| Formula | Symmetry | Method | Formation energy from the elements [eV per atom] |
|---|---|---|---|
| cubic MgCu | Pm-3m, #221 | DFT-r2SCAN | -0.1 |